CO2 (carbon dioxide) (space group P6222, No. 180)
functional: PET-OMat-S (machine-learned potential)
unit cell volume (Z = 3): 74.51 Å³

BaTiSe2H2 (space group Pmm2)
functional: GGA-PBE
unit cell volume (Z = 1): 103.1 Å³
volume per atom: 17.19 Å³

Ta2Mo5 (space group C2/m, No. 12)
functional: r2SCAN+rVV10
unit cell volume (Z = 2): 225.4 Å³
volume per atom: 16.10 Å³

Mg2HgZnS4 (space group Cm, No. 8)
functional: r²SCAN
unit cell volume: 361.0 Å³
number of atoms in the cell: 16

CsGaHP3O10 (space group C2, No. 5)
functional: r²SCAN
unit cell volume (32 atoms): 458.9 Å³
volume per atom: 14.34 Å³

Cs3Bi2V3O12 (space group R-3c, No. 167)
functional: r²SCAN
unit cell volume (hexagonal axes): 2512 Å³
number of atoms in the cell: 120

Zn2In3GaO8 (space group R-3m, No. 166)
functional: PET-OMAD-S (machine-learned potential)
unit cell volume (hexagonal axes): 509.8 Å³
number of formula units Z: 3

ScInAl2N4 (space group P2/m, No. 10)
functional: PET-OMAD-S (machine-learned potential)
unit cell volume: 80.39 Å³
number of atoms in the cell: 8
volume per atom: 10.05 Å³

BaGe2NbN5 (space group P-62c, No. 190)
functional: r²SCAN
unit cell volume: 268.7 Å³
number of atoms in the cell: 18
volume per atom: 14.93 Å³

Zn4SeTe3 (space group Pmm2, No. 25)
functional: LDA+U
unit cell volume (8 atoms): 202.3 Å³
volume per atom: 25.29 Å³

VCoSi (space group P-62m, No. 189)
functional: GGA-PBEsol
unit cell volume: 105.3 Å³
number of atoms in the cell: 9
volume per atom: 11.70 Å³

BaS (barium sulfide) (space group P63/mmc, No. 194)
functional: HSE
unit cell volume (Z = 2): 129.3 Å³

CaBiMg28Cr2O32 (space group C2/m)
functional: r2SCAN+U
unit cell volume: 1274 Å³
number of formula units Z: 2

zinc-blende AlP (space group F-43m)
functional: r²SCAN
unit cell volume: 164.6 Å³
number of formula units Z: 4

Ce2GaAl4Si (space group Amm2, No. 38)
functional: MS-B86bl
unit cell volume (16 atoms): 314.7 Å³
volume per atom: 19.67 Å³

hcp copper
functional: SevenNet-l3i5 (machine-learned potential)
unit cell volume (2 atoms): 23.57 Å³
volume per atom: 11.78 Å³

α-zirconium (space group P63/mmc, No. 194)
functional: TM
unit cell volume (2 atoms): 46.29 Å³
volume per atom: 23.14 Å³

MoWSe6 (space group P4/n, No. 85)
functional: HSE
unit cell volume: 498.0 Å³
number of formula units Z: 2

Sr3CaO (space group Pm-3m, No. 221)
functional: r²SCAN
unit cell volume (Z = 1): 168.8 Å³

SrNb2V2O11 (space group Cm, No. 8)
functional: r²SCAN
unit cell volume (Z = 2): 474.6 Å³

MnGaGe (space group P4/nmm)
functional: r²SCAN
unit cell volume: 94.88 Å³
number of formula units Z: 2
volume per atom: 15.81 Å³

Pt3Ag2 (space group P-3m1)
functional: GGA-PBEsol
unit cell volume: 77.58 Å³
number of formula units Z: 1
volume per atom: 15.52 Å³

Pt5Sn2 (space group P4/mmm)
functional: MACE-MPA-0 (machine-learned potential)
unit cell volume: 126.2 Å³
number of atoms in the cell: 7

Fe5Ni6Ge (space group Immm, No. 71)
functional: r²SCAN
unit cell volume (Z = 2): 272.2 Å³

Y2Co6Al3B (space group P-6m2)
functional: HSE
remark: doubtful
unit cell volume (12 atoms): 176.9 Å³

BaCaLaAsO6 (space group F-43m, No. 216)
functional: MACE-MPA-0 (machine-learned potential)
unit cell volume (Z = 4): 590.5 Å³

VNi2Si3 (space group P-4m2)
functional: HISS
unit cell volume: 77.44 Å³
number of formula units Z: 1

AlSnTe (space group R-3m, No. 166)
functional: r2SCAN+rVV10
unit cell volume (hexagonal axes): 585.7 Å³
number of formula units Z: 6

B8 aluminum arsenide
functional: r²SCAN
unit cell volume (Z = 2): 72.25 Å³

NiAu3Zn (space group Cmcm, No. 63)
functional: r²SCAN
unit cell volume (20 atoms): 305.0 Å³

rock-salt MgSe (space group Fm-3m)
functional: PET-MAD-S 1.6 (machine-learned potential)
unit cell volume: 164.2 Å³
number of atoms in the cell: 8

Sc2MgAl5 (space group P4/mmm, No. 123)
functional: r²SCAN
unit cell volume: 142.4 Å³
number of formula units Z: 1